Simulation summary

We ran r2SCAN on BaLa2Cu6 (P6/mmm) and found that its hyperbolic bandwidth is 0.00 eV and its interband ε_2 averaged over 800–2500 nm is 35.

When tetragonal Sc4FeAg3 (P4/mmm) is calculated with r2SCAN, the hyperbolic bandwidth is 0.00 eV and the interband ε_2 averaged over 800–2500 nm is 21.

When monoclinic ordered ScPtGa0.5Al1.5 (Cm) is calculated with r2SCAN, the hyperbolic bandwidth is 0.00 eV and the interband ε_2 averaged over 800–2500 nm is 28.

We ran r2SCAN on orthorhombic Y2Ni2Sn (Immm) and found that its hyperbolic bandwidth is 0.00 eV and its interband ε_2 averaged over 800–2500 nm is 31.

When tetragonal LaAu3In4 (P4/mmm) is calculated with r2SCAN, the hyperbolic bandwidth is 0.00 eV and the interband ε_2 averaged over 800–2500 nm is 30.

When orthorhombic Ba5Se4Br (Immm) is calculated with r²SCAN+rVV10, the hyperbolic bandwidth is 0.00 eV and the interband ε_2 averaged over 800–2500 nm is 0.16.

We ran r2SCAN on hexagonal SrMg6Au4 (P-6m2) and found that its hyperbolic bandwidth is 0.00 eV and its interband ε_2 averaged over 800–2500 nm is 51.

We ran r2SCAN on monoclinic Ca3Mg7Rh4 (C2/m) and found that its hyperbolic bandwidth is 0.00 eV and its interband ε_2 averaged over 800–2500 nm is 44.

We ran r2SCAN on tetragonal La2RuAgN (P4/mmm) and found that its hyperbolic bandwidth is 0.00 eV and its interband ε_2 averaged over 800–2500 nm is 27.

When hexagonal Mo4GaGeC2 (P-6m2) is calculated with r2SCAN, the hyperbolic bandwidth is 0.00 eV and the interband ε_2 averaged over 800–2500 nm is 36.

When tetragonal CaZnAs2 (P4/nmm) is calculated with r2SCAN, the hyperbolic bandwidth is 1.48 eV and the interband ε_2 averaged over 800–2500 nm is 5.7.

We ran r2SCAN on orthorhombic Zr3Ta (Pmmn) and found that its hyperbolic bandwidth is 0.00 eV and its interband ε_2 averaged over 800–2500 nm is 55.

We ran r2SCAN on Sc4CNS2 (P2/m) and found that its hyperbolic bandwidth is 0.14 eV and its interband ε_2 averaged over 800–2500 nm is 0.33.

When orthorhombic Au3GeBi2 (Imm2) is calculated with r2SCAN, the hyperbolic bandwidth is 0.00 eV and the interband ε_2 averaged over 800–2500 nm is 64.

We ran r2SCAN on tetragonal SrCu4Al8 (I4/mmm) and found that its hyperbolic bandwidth is 0.00 eV and its interband ε_2 averaged over 800–2500 nm is 50.

When Ag3Ga2 (Pnma) is calculated with r2SCAN, the hyperbolic bandwidth is 0.00 eV and the interband ε_2 averaged over 800–2500 nm is 66.

We ran r2SCAN on monoclinic Mg5In2Sn2 (C2/m) and found that its hyperbolic bandwidth is 0.00 eV and its interband ε_2 averaged over 800–2500 nm is 52.

We ran r2SCAN on orthorhombic TbNiGa (Pnma) and found that its hyperbolic bandwidth is 0.00 eV and its interband ε_2 averaged over 800–2500 nm is 43.

We ran r2SCAN on orthorhombic Cu2PdSe4 (Imma) and found that its hyperbolic bandwidth is 0.00 eV and its interband ε_2 averaged over 800–2500 nm is 33.

When Sr2Ni4SbAs3 (P-4m2) is calculated with r2SCAN, the hyperbolic bandwidth is 0.00 eV and the interband ε_2 averaged over 800–2500 nm is 28.

We ran r²SCAN+rVV10 on La2YSe3 (P-3m1) and found that its hyperbolic bandwidth is 0.00 eV and its interband ε_2 averaged over 800–2500 nm is 4.1.

When SrAu2GaSn (P4/nmm) is calculated with r2SCAN, the hyperbolic bandwidth is 0.00 eV and the interband ε_2 averaged over 800–2500 nm is 35.

We ran r2SCAN on hexagonal LaAlGe (P-6m2) and found that its hyperbolic bandwidth is 0.00 eV and its interband ε_2 averaged over 800–2500 nm is 43.

When orthorhombic La2Mg4RhCu (Amm2) is calculated with r2SCAN, the hyperbolic bandwidth is 0.00 eV and the interband ε_2 averaged over 800–2500 nm is 37.

We ran r2SCAN on orthorhombic SrPdAg2In (Imm2) and found that its hyperbolic bandwidth is 0.00 eV and its interband ε_2 averaged over 800–2500 nm is 35.

When monoclinic Rh7Ir3 (C2/m) is calculated with r2SCAN, the hyperbolic bandwidth is 0.00 eV and the interband ε_2 averaged over 800–2500 nm is 63.

We ran r2SCAN on hexagonal Nb2Ni3Ge (P6_3/mmc) and found that its hyperbolic bandwidth is 0.00 eV and its interband ε_2 averaged over 800–2500 nm is 49.

When orthorhombic Ca3Zn8In3 (Immm) is calculated with r2SCAN, the hyperbolic bandwidth is 0.00 eV and the interband ε_2 averaged over 800–2500 nm is 54.

When orthorhombic Ba3Mg4Pd4 (Immm) is calculated with r2SCAN, the hyperbolic bandwidth is 0.00 eV and the interband ε_2 averaged over 800–2500 nm is 30.

We ran r2SCAN on orthorhombic Ba2Au3In (Fmmm) and found that its hyperbolic bandwidth is 0.00 eV and its interband ε_2 averaged over 800–2500 nm is 25.

We ran r2SCAN on tetragonal CaRh2B2N (I4/mmm) and found that its hyperbolic bandwidth is 0.24 eV and its interband ε_2 averaged over 800–2500 nm is 12.

When tetragonal Ba2NiPd3Sb4 (P-4m2) is calculated with r2SCAN, the hyperbolic bandwidth is 0.00 eV and the interband ε_2 averaged over 800–2500 nm is 26.